Simulation summary

Rb₃YF₆ in Fm3̄m by r2SCAN (remark: has imaginary modes) => optical dielectric constant 1.96, refractive index 1.40, birefringence 0.000, reflectance in the transparent region below the gap 0.028, αe 12.6 Å³ per formula unit, highest polar LO phonon frequency 487 cm-1